Computed values

r2SCAN meta-GGA gives the (0 1 0) facet of Ga$_{2}$Mg$_{2}$SrN$_{4}$ in Cm, monoclinic (Ga2Mg2SrN4-terminated, with Ga2Mg2SrN4 beneath) a filled surface-state level above E$_{v}$ of 0.27 eV, a lowest empty surface level below the bottom of the conduction band of 0.40 eV and an isotropic surface stress f (tensile positive) of 0.3 N/m. r2SCAN meta-GGA predicts that the (0 1 0) facet of GeO$_{2}$ in Pna2$_{1}$, orthorhombic (O-terminated, with Ge, O and O beneath) has a filled surface-state level above E$_{v}$ of 1.62 eV and an isotropic surface stress f (tensile positive) of 0.1 N/m.